Ba3In2P4 (C2/c) / HSE06 + SOC / σ/τ at zero doping and T = 900 K 8.7e-05 ×10¹⁸ per Ω m s